* CrxZr1−xB2 (x = 0.25) (space group No. 191), random solid solution: r2SCAN average magnitude of the local Cr spin moment (atomic spheres) 2.42 μB
* Pa2OF8 (space group No. 12): r2SCAN energy above the convex hull 24 meV/atom, atomisation energy per atom 6.05 eV per atom, D_calc 6.19 g/cm³, SOC-corrected formation energy -4.013 eV per atom
* B2 RuZr (space group No. 221): revTPSS magnetic moment 0.00 Bohr magnetons per atom
* SnNa2GeP2 (space group No. 156): r2SCAN+rVV10 energy spacing of the two uppermost valence bands 0.25 eV
* RuFeY2O7 (space group No. 74): r2SCAN+U (remark: without LO-TO splitting) top zone-centre optical mode 749 cm⁻¹
* K3Pu2O5F2 (space group I4/mmm): r2SCAN magnetic moment 0.00 Bohr magnetons per atom
* Na2LaScSeS3 (space group Pm), on the lattice of Na2YScSeS3: HSE06 calculated minimum vertical band gap 2.564 eV
* In–Si–Sn–Ga–O glass (12.8 at.% In, 10.9 at.% Si, 6.6 at.% Sn, 6.2 at.% Ga and 63.5 at.% O): r2SCAN+rVV10 (remark: a learned potential made the glass) material density 5.145 g/cm³, elastic modulus 100.335 GPa, average cation coordination 5.005, mean nearest-neighbour bond distance 1.974 Å, energy of formation -2.169 eV per atom